{"formula": "Ba3AuAl4", "sg": "Pmmn", "xc": "r2SCAN", "plasma frequency [eV]": 2.09, "rms Fermi velocity [×10⁵ m/s]": 3.85, "resistivity times mean free path [×10⁻¹⁶ Ω m²]": 49.9, "lowest plasma frequency [eV]": 0.73, "highest plasma frequency [eV]": 3.01, "resistivity times mean free path along best axis [×10⁻¹⁶ Ω m²]": 30.3}
{"formula": "AsTe", "sg": "P-3m1", "xc": "r2SCAN+rVV10", "mean Bader charge (As) [e]": 0.11, "mean Bader charge (Te) [e]": -0.11}
{"formula": "AuPtCaSr", "sg": "F-43m", "xc": "SG4", "lowest optical phonon at the zone centre (negative if imaginary) [cm⁻¹]": 51.07}
{"formula": "CsSbO5H4", "sg": "P-1", "xc": "r2SCAN", "electrons per atom (filled shells, O 2p)": 5.1, "band centre from the valence band top (filled shells, O 2p) [eV]": -2.16, "electrons per atom (filled shells, H 1s)": 0.3, "band centre from the valence band top (filled shells, H 1s) [eV]": -5.41}
{"formula": "MnCa3P3", "sg": "Imm2", "xc": "r2SCAN", "nearest neighbours (Mn–P) [Å]": 2.36, "nearest neighbours (Ca–P) [Å]": 2.82}
{"formula": "MgHf2Zn3", "sg": "P4/mmm", "xc": "r2SCAN", "states at the Fermi level [per eV per atom]": 0.65}
{"formula": "Cu2InO4", "sg": "I41/a", "xc": "GW (G₀W₀@HSE06)", "quasiparticle weight at valence top": 0.74, "quasiparticle weight at conduction bottom": 0.73}
{"formula": "ZrHf2CuN", "sg": "P4/mmm", "xc": "r2SCAN", "remark": "without LO-TO splitting", "top optical phonon [cm-1]": 614}
{"formula": "NiAs-type VP", "xc": "r2SCAN", "largest spin moment within a sphere [μB]": 1.14, "best other order less best altermagnet [meV per magnetic atom]": -103}
{"formula": "LiSGaF (GaSrLiF6)", "xc": "r2SCAN", "energy of formation [eV/atom]": -3.44}
{"formula": "CeBaBr6", "sg": "Cc", "xc": "r2SCAN+rVV10", "energy above hull [meV/atom]": 52, "cohesive energy [eV/atom]": 3.94, "density [g/cm³]": 4.19}
{"formula": "Mn4SiO7", "sg": "P63", "case": "at 300 K", "xc": "r2SCAN+U", "median free path (heat carriers) [nm]": 23, "median speed (heat carriers) [km/s]": 3.3, "median lifetime (heat carriers) [ps]": 5.5}